Q: What does DFT (r2SCAN) give for Y3AgCd3Ga2 (space group P-62m, hexagonal)?
A: The unscreened Drude plasma frequency ħω_p is 3.41 eV, the minimum principal-axis bare plasma energy ħω_p,min is 2.45 eV, the first (lowest) plasmon energy is 12.00 eV, the total solar absorptance of an opaque surface is 45 %, the daylight transmittance of a 10 nm film is 21 % and the width of the photon-energy range with hyperbolic dispersion is 0.00 eV.

Task: estimate the DFT (r2SCAN) result for Ni9Ge2Si (space group P4/mmm).
Answer: unscreened Drude plasma frequency ħω_p 1.94 eV, minimum principal-axis bare plasma energy ħω_p,min 1.83 eV, first (lowest) plasmon energy 19.06 eV, −ε′/ε″ (633 nm) 0.51, total solar absorptance of an opaque surface 33 % and daylight transmittance of a 10 nm film 18 %

Q: What does DFT (r2SCAN) give for Zr3RuGa3Ge2 (space group P-62m, hexagonal)?
A: The unscreened Drude plasma frequency ħω_p is 3.08 eV, the first (lowest) plasmon energy is 16.86 eV, the total solar absorptance of an opaque surface is 47 %, the daylight transmittance of a 10 nm film is 22 %, the width of the photon-energy range with hyperbolic dispersion is 0.00 eV and the ⟨ε2^inter⟩ (800–2500 nm) is 29.

Q: What does DFT (r2SCAN) give for TaRhGa (space group P63/mmc)?
A: The unscreened Drude plasma frequency ħω_p is 5.58 eV, the minimum principal-axis bare plasma energy ħω_p,min is 4.30 eV, the first (lowest) plasmon energy is 21.41 eV, the −ε′/ε″ (633 nm) is 0.21, the total solar absorptance of an opaque surface is 39 % and the daylight transmittance of a 10 nm film is 22 %.

Q: What does DFT (r2SCAN) give for AuAsSe (space group P1)?
A: The unscreened Drude plasma frequency ħω_p is 4.70 eV, the minimum principal-axis bare plasma energy ħω_p,min is 1.46 eV, the first (lowest) plasmon energy is 16.74 eV, the total solar absorptance of an opaque surface is 50 % and the width of the photon-energy range with hyperbolic dispersion is 1.69 eV.

Q: What does DFT (r2SCAN) give for Pd3AuGa4 (space group R3)?
A: The unscreened Drude plasma frequency ħω_p is 4.92 eV, the minimum principal-axis bare plasma energy ħω_p,min is 4.82 eV, the first (lowest) plasmon energy is 13.58 eV, the total solar absorptance of an opaque surface is 41 %, the daylight transmittance of a 10 nm film is 16 % and the width of the photon-energy range with hyperbolic dispersion is 0.00 eV.

Q: What does DFT (r2SCAN) give for Ba2Pd4Ge3Sb (space group P-4m2, tetragonal)?
A: The unscreened Drude plasma frequency ħω_p is 3.89 eV, the minimum principal-axis bare plasma energy ħω_p,min is 2.33 eV, the first (lowest) plasmon energy is 12.13 eV, the −ε′/ε″ (633 nm) is 0.62, the total solar absorptance of an opaque surface is 40 % and the daylight transmittance of a 10 nm film is 41 %.

Q: What does DFT (r2SCAN) give for La3CuAg2 (space group P4/mmm, tetragonal)?
A: The unscreened Drude plasma frequency ħω_p is 4.59 eV, the minimum principal-axis bare plasma energy ħω_p,min is 3.91 eV, the first (lowest) plasmon energy is 10.75 eV, the −ε′/ε″ (633 nm) is 0.25, the total solar absorptance of an opaque surface is 41 % and the daylight transmittance of a 10 nm film is 33 %.

Task: estimate the DFT (r2SCAN) result for La3Mg3Pd2Pt (space group P-62m, hexagonal).
Answer: unscreened Drude plasma frequency ħω_p 3.19 eV, minimum principal-axis bare plasma energy ħω_p,min 2.80 eV, first (lowest) plasmon energy 10.65 eV, −ε′/ε″ (633 nm) 0.66, total solar absorptance of an opaque surface 39 % and daylight transmittance of a 10 nm film 37 %

Q: What does DFT (r2SCAN) give for cubic Laves phase terbium dialuminide?
A: The unscreened Drude plasma frequency ħω_p is 3.62 eV, the first (lowest) plasmon energy is 14.66 eV, the total solar absorptance of an opaque surface is 41 %, the daylight transmittance of a 10 nm film is 15 % and the ⟨ε2^inter⟩ (800–2500 nm) is 33.

Task: estimate the DFT (r2SCAN) result for ordered SnAs0.5P0.5 (space group R-3m, rhombohedral).
Answer: unscreened Drude plasma frequency ħω_p 8.54 eV, minimum principal-axis bare plasma energy ħω_p,min 8.45 eV, first (lowest) plasmon energy 16.24 eV, −ε′/ε″ (633 nm) 0.01, total solar absorptance of an opaque surface 27 % and daylight transmittance of a 10 nm film 8 %

Task: estimate the DFT (r2SCAN) result for Mg2In (space group Pmmn, orthorhombic).
Answer: unscreened Drude plasma frequency ħω_p 6.73 eV, minimum principal-axis bare plasma energy ħω_p,min 5.70 eV, first (lowest) plasmon energy 11.46 eV, −ε′/ε″ (633 nm) 1.0, total solar absorptance of an opaque surface 22 % and daylight transmittance of a 10 nm film 12 %